First-principles data

Ir$_2$Ga$_3$ in P$\bar{3}$m1 by r²SCAN => energy above hull (E$_{hull}$) 86 meV/atom, cohesion energy 4.97 eV per atom, D(E$_F$) 0.55 per eV per atom, Sommerfeld constant without mass enhancement 6.50 mJ/(mol K²), mass density 12.53 g/cc, energy of formation including the spin-orbit interaction -0.399 eV per atom
Ta$_4$MnSi$_3$ in I4/mcm by r²SCAN => energy above hull (E$_{hull}$) 48 meV/atom, cohesion energy 6.71 eV per atom, D(E$_F$) 0.31 per eV per atom, Sommerfeld constant without mass enhancement 5.84 mJ/(mol K²), mass density 11.88 g/cc, energy of formation including the spin-orbit interaction -0.584 eV per atom
BaRh$_5$P$_3$ in Cmcm by r²SCAN => energy above hull (E$_{hull}$) 75 meV/atom, cohesion energy 5.24 eV per atom, D(E$_F$) 0.35 per eV per atom, Sommerfeld constant without mass enhancement 7.38 mJ/(mol K²), mass density 8.39 g/cc
Ni$_2$RuIr in Cm by r²SCAN => energy above hull (E$_{hull}$) 73 meV/atom, cohesion energy 5.64 eV per atom, D(E$_F$) 0.95 per eV per atom, Sommerfeld constant without mass enhancement 8.92 mJ/(mol K²), mass density 13.92 g/cc, energy of formation including the spin-orbit interaction 0.039 eV per atom
FeRh$_4$Zn$_2$Si in P4/mmm by r²SCAN => energy above hull (E$_{hull}$) 2 meV/atom, cohesion energy 4.84 eV per atom, D(E$_F$) 0.16 per eV per atom, Sommerfeld constant without mass enhancement 2.96 mJ/(mol K²), mass density 9.99 g/cc
FeRh6Pt5 in Immm by r²SCAN => energy above hull (E$_{hull}$) 30 meV/atom, cohesion energy 5.56 eV per atom, D(E$_F$) 1.24 per eV per atom, Sommerfeld constant without mass enhancement 34.9 mJ/(mol K²), mass density 15.96 g/cc, energy of formation including the spin-orbit interaction -0.088 eV per atom
LaFeC2 in Cc by r²SCAN => energy above hull (E$_{hull}$) 41 meV/atom, cohesion energy 6.16 eV per atom, D(E$_F$) 0.05 per eV per atom, Sommerfeld constant without mass enhancement 0.48 mJ/(mol K²), mass density 6.50 g/cc
Na3Sr2PdO6 in C2/m by r²SCAN => energy above hull (E$_{hull}$) 85 meV/atom, cohesion energy 4.06 eV per atom, D(E$_F$) 0.53 per eV per atom, Sommerfeld constant without mass enhancement 15.0 mJ/(mol K²), mass density 4.42 g/cc
CaW$_3$O$_9$ in P2$_1$/m by r2SCAN+U => energy above hull (E$_{hull}$) 19 meV/atom, D(E$_F$) 0.11 per eV per atom, Sommerfeld constant without mass enhancement 3.4 mJ/(mol K²), mass density 7.50 g/cc, total DOS at the Fermi energy calculated with SOC 0.12 per eV per atom
Y3Bi in P42/n by r2SCAN+rVV10 => energy above hull (E$_{hull}$) 24 meV/atom, cohesion energy 4.46 eV per atom, D(E$_F$) 0.75 per eV per atom, Sommerfeld constant without mass enhancement 7.08 mJ/(mol K²), mass density 6.40 g/cc, energy of formation including the spin-orbit interaction -0.550 eV per atom
ScMgCo in Cmcm by r²SCAN => energy above hull (E$_{hull}$) 71 meV/atom, cohesion energy 3.62 eV per atom, D(E$_F$) 0.54 per eV per atom, Sommerfeld constant without mass enhancement 3.84 mJ/(mol K²), mass density 3.76 g/cc
Sr$_8$PdAu$_2$ in C2/m by r²SCAN => energy above hull (E$_{hull}$) 21 meV/atom, cohesion energy 2.74 eV per atom, D(E$_F$) 0.65 per eV per atom, Sommerfeld constant without mass enhancement 16.8 mJ/(mol K²), mass density 4.29 g/cc, energy of formation including the spin-orbit interaction -0.439 eV per atom
Sr2PdRhO6 in C2/m by r²SCAN => energy above hull (E$_{hull}$) 78 meV/atom, cohesion energy 4.68 eV per atom, D(E$_F$) 0.19 per eV per atom, Sommerfeld constant without mass enhancement 4.4 mJ/(mol K²), mass density 5.94 g/cc
Y$_2$AgSn$_3$ in Fmmm by r²SCAN => energy above hull (E$_{hull}$) 185 meV/atom, cohesion energy 3.95 eV per atom, D(E$_F$) 0.37 per eV per atom, Sommerfeld constant without mass enhancement 5.28 mJ/(mol K²), mass density 7.15 g/cc, energy of formation including the spin-orbit interaction -0.469 eV per atom
Ca$_4$MgZn$_3$ in R$\bar{3}$m by r²SCAN => energy above hull (E$_{hull}$) 37 meV/atom, cohesion energy 1.98 eV per atom, D(E$_F$) 0.69 per eV per atom, Sommerfeld constant without mass enhancement 12.96 mJ/(mol K²), mass density 3.05 g/cc
MgPd$_3$B in P4/mbm by r²SCAN => energy above hull (E$_{hull}$) 76 meV/atom, cohesion energy 4.50 eV per atom, D(E$_F$) 0.37 per eV per atom, Sommerfeld constant without mass enhancement 4.35 mJ/(mol K²), mass density 8.32 g/cc
Y$_3$RhIr$_2$Zn$_2$Sn in Amm2 by r²SCAN => energy above hull (E$_{hull}$) 43 meV/atom, cohesion energy 5.02 eV per atom, D(E$_F$) 0.64 per eV per atom, Sommerfeld constant without mass enhancement 13.68 mJ/(mol K²), mass density 9.42 g/cc, energy of formation including the spin-orbit interaction -0.762 eV per atom
SrZrIr2Al in I-4m2 by r²SCAN => energy above hull (E$_{hull}$) 35 meV/atom, cohesion energy 5.85 eV per atom, D(E$_F$) 0.48 per eV per atom, Sommerfeld constant without mass enhancement 5.70 mJ/(mol K²), mass density 9.34 g/cc, energy of formation including the spin-orbit interaction -0.763 eV per atom
Ba$_3$Ag$_9$Al$_2$ in Immm by r²SCAN => energy above hull (E$_{hull}$) 90 meV/atom, cohesion energy 2.96 eV per atom, D(E$_F$) 0.48 per eV per atom, Sommerfeld constant without mass enhancement 16.0 mJ/(mol K²), mass density 6.81 g/cc
La$_2$Rh$_3$ZnSb$_4$ in P$\bar{4}$m2 by r²SCAN => energy above hull (E$_{hull}$) 69 meV/atom, cohesion energy 4.44 eV per atom, D(E$_F$) 0.44 per eV per atom, Sommerfeld constant without mass enhancement 10.4 mJ/(mol K²), mass density 8.54 g/cc, energy of formation including the spin-orbit interaction -0.854 eV per atom
Sr$_2$Tc$_2$Si$_2$C in C2/m by r²SCAN => energy above hull (E$_{hull}$) 0.0 meV/atom, cohesion energy 5.16 eV per atom, D(E$_F$) 0.57 per eV per atom, Sommerfeld constant without mass enhancement 9.45 mJ/(mol K²), mass density 5.11 g/cc
Sc2Pt4InSi in Amm2 by r²SCAN => energy above hull (E$_{hull}$) 104 meV/atom, cohesion energy 5.76 eV per atom, D(E$_F$) 0.24 per eV per atom, Sommerfeld constant without mass enhancement 4.56 mJ/(mol K²), mass density 12.27 g/cc, energy of formation including the spin-orbit interaction -1.005 eV per atom
BaPdZnSn2 in I-4m2 by r²SCAN => energy above hull (E$_{hull}$) 67 meV/atom, cohesion energy 3.41 eV per atom, D(E$_F$) 0.37 per eV per atom, Sommerfeld constant without mass enhancement 4.35 mJ/(mol K²), mass density 7.17 g/cc, energy of formation including the spin-orbit interaction -0.587 eV per atom
AgIn$_6$Bi$_2$ in P2$_1$/c by r2SCAN+rVV10 => energy above hull (E$_{hull}$) 80 meV/atom, cohesion energy 2.64 eV per atom, D(E$_F$) 0.45 per eV per atom, Sommerfeld constant without mass enhancement 9.54 mJ/(mol K²), mass density 8.47 g/cc, energy of formation including the spin-orbit interaction 0.047 eV per atom
LaSnGe in Cmcm by r²SCAN => energy above hull (E$_{hull}$) 96 meV/atom, cohesion energy 4.35 eV per atom, D(E$_F$) 0.62 per eV per atom, Sommerfeld constant without mass enhancement 4.41 mJ/(mol K²), mass density 6.74 g/cc, energy of formation including the spin-orbit interaction -0.661 eV per atom
La3IrGa3 in C2/m by r²SCAN => energy above hull (E$_{hull}$) 55 meV/atom, cohesion energy 4.66 eV per atom, D(E$_F$) 0.79 per eV per atom, Sommerfeld constant without mass enhancement 13.09 mJ/(mol K²), mass density 7.71 g/cc, energy of formation including the spin-orbit interaction -0.741 eV per atom
Y$_2$RuIr$_3$Ga$_4$ in P$\bar{4}$m2 by r²SCAN => energy above hull (E$_{hull}$) 44 meV/atom, cohesion energy 5.45 eV per atom, D(E$_F$) 0.44 per eV per atom, Sommerfeld constant without mass enhancement 10.4 mJ/(mol K²), mass density 10.44 g/cc, energy of formation including the spin-orbit interaction -0.709 eV per atom
ZrV3Rh6 in P21/m by r²SCAN => energy above hull (E$_{hull}$) 44 meV/atom, cohesion energy 5.75 eV per atom, D(E$_F$) 0.73 per eV per atom, Sommerfeld constant without mass enhancement 17.2 mJ/(mol K²), mass density 9.99 g/cc
CaMg$_2$Ga$_6$ in Immm by r²SCAN => energy above hull (E$_{hull}$) 28 meV/atom, cohesion energy 2.79 eV per atom, D(E$_F$) 0.26 per eV per atom, Sommerfeld constant without mass enhancement 5.40 mJ/(mol K²), mass density 4.66 g/cc
Ti$_2$CoSi$_2$ in C2/m by r²SCAN => energy above hull (E$_{hull}$) 23 meV/atom, cohesion energy 5.44 eV per atom, D(E$_F$) 0.47 per eV per atom, Sommerfeld constant without mass enhancement 5.60 mJ/(mol K²), mass density 5.08 g/cc
TlPt(PO4)2 in R-3 by r²SCAN => energy above hull (E$_{hull}$) 80 meV/atom, cohesion energy 4.71 eV per atom, D(E$_F$) 0.35 per eV per atom, Sommerfeld constant without mass enhancement 10.1 mJ/(mol K²), mass density 6.29 g/cc, energy of formation including the spin-orbit interaction -1.602 eV per atom
RhPd4Cu5 in P4/mmm by r²SCAN => energy above hull (E$_{hull}$) 44 meV/atom, cohesion energy 4.20 eV per atom, D(E$_F$) 0.58 per eV per atom, Sommerfeld constant without mass enhancement 13.7 mJ/(mol K²), mass density 10.68 g/cc